HSE06 hybrid DFT run on monoclinic HfO2 in P2_1/c, In_Hf-Li_i associate finished: Eb (> 0 is attractive) for EF at midgap = 0.52 eV, Eb (> 0 is attractive) for neutral pair from neutral constituents = 5.37 eV
PBE0 run on θ-Al2O3 in C2/m, Mg_Al-N_O associate finished: Eb (> 0 is attractive) for Mg_Al^0 + N_O^2+ -> (Mg_Al–N_O)^2+ = 1.41 eV, Eb (> 0 is attractive) for Mg_Al^1- + N_O^2+ -> (Mg_Al–N_O)^1+ = 1.29 eV, Eb (> 0 is attractive) for Mg_Al^1- + N_O^1+ -> (Mg_Al–N_O)^0 = 0.33 eV, Eb (> 0 is attractive) for Mg_Al^1- + N_O^0 -> (Mg_Al–N_O)^1- = -0.29 eV, Eb (> 0 is attractive) for Mg_Al^1- + N_O^1- -> (Mg_Al–N_O)^2- = -1.04 eV
HSE06 hybrid DFT run on monoclinic ZrO2, Mg_Zr-F_i associate (remark: Mg_Zr–F_i(-1) can rearrange into a lower defect; Mg_Zr–F_i can rearrange into a lower defect; F_i can rearrange into a lower defect) finished: Eb (> 0 is attractive) for Mg_Zr^0 + F_i^1- -> (Mg_Zr–F_i)^1- = 1.51 eV
r2SCAN meta-GGA run on 4H-SiC, Ge_Si-P_C associate finished: Eb (> 0 is attractive) for Ge_Si^0 + P_C^1+ -> (Ge_Si–P_C)^1+ = -0.03 eV
HSE06 hybrid DFT run on bixbyite In2O3 in Ia-3, C_O-F_O associate finished: Eb (> 0 is attractive) for C_O^2+ + F_O^1+ -> (C_O–F_O)^3+ = -0.27 eV, Eb (> 0 is attractive) for C_O^2+ + F_O^1+ + 2 e⁻ -> (C_O–F_O)^1+ = 0.12 eV, Eb (> 0 is attractive) for C_O^2+ + F_O^1+ + 4 e⁻ -> (C_O–F_O)^1- = 0.27 eV
HSE06 hybrid DFT run on zinc-blende GaAs, Be_Ga-Cu_Ga associate finished: Eb (> 0 is attractive) for EF at the VBM = 0.04 eV, Eb (> 0 is attractive) for EF at midgap = -0.44 eV, Eb (> 0 is attractive) for EF at the CBM = -0.58 eV, Eb (> 0 is attractive) for neutral pair from neutral constituents = 0.04 eV
HSE06 hybrid DFT run on beta-Si3N4 in P63/m, vacancy of N next to interstitial H finished: Eb (> 0 is attractive) for EF at the VBM = -0.93 eV, Eb (> 0 is attractive) for EF at the CBM = 0.14 eV
HSE06 hybrid DFT run on Si-I, N_Si-N_Si associate finished: Eb (> 0 is attractive) for N_Si^0 + N_Si^0 -> (N_Si–N_Si)^0 = 2.67 eV
r2SCAN meta-GGA run on low quartz (SiO2), Ga_Si-Hf_Si associate (remark: Ga_Si–Hf_Si(-1) is lower with its parts further apart) finished: Eb (> 0 is attractive) for Ga_Si^1- + Hf_Si^0 -> (Ga_Si–Hf_Si)^1- = -0.14 eV
HSE06 hybrid DFT run on HfZrO4 in Pc, v_O-v_Zr associate, ordered alloy phase (remark: the host may rearrange around v_O–v_Zr(0); v_Zr(0) can rearrange into a lower defect; the host may rearrange around v_Zr(0); v_Zr can rearrange into a lower defect) finished: Eb (> 0 is attractive) for neutral pair from neutral constituents = 6.37 eV
HSE06 hybrid DFT run on 2H-WSe2 in P63/mmc, vacancy of Se next to a vacancy of W (remark: v_Se–v_W(-3) may not be converged) finished: Eb (> 0 is attractive) for v_Se^1- + v_W^2- -> (v_Se–v_W)^3- = 1.58 eV